First-principles data

crystal	symmetry	case	functional	remark	conduction-band effective mass [mₑ]
tetragonal CsAt2F	P4/mmm	-	r²SCAN+rVV10	-	0.31
scheelite ZrGeO4	-	-	r²SCAN	-	1.20
Sb4Te3SeBr4	P3m1	-	rVV10	-	0.22
Rb2MoIBr5	I4mm	-	r²SCAN+U+rVV10	-	1.40
orthorhombic ScBeRbS3	Cmcm	-	r²SCAN	-	0.92
triclinic NiLa3SiS7	P1	-	r²SCAN	-	19.00
orthorhombic ZnMg14CuO16	Pmmm	-	r²SCAN	-	3.60
triclinic C3Se8	P-1	at a pressure of 1 GPa	PBEsol+D3	-	1.38
cubic ordered HfRhSb0.75As0.25	P-43m	-	r²SCAN	doubtful	0.34
Zr3SnO4F6	Fm-3m	-	r²SCAN	-	1.30
orthorhombic CaB2O4	Cccm	-	SCAN	-	1.10
monoclinic C6H7N3O2	P2_1/c	-	r²SCAN+rVV10	-	16.00
rhombohedral Sr2TeBr2	R-3m	-	r²SCAN+D3(BJ)	-	0.59
tetragonal PdRb2CsCl5	P4/mbm	-	r²SCAN+rVV10	-	7.30
K3SbBr2F6	C2/m	-	r²SCAN	-	1.20
CsLiSeO3·2H2O	Cm	-	r²SCAN	-	1.10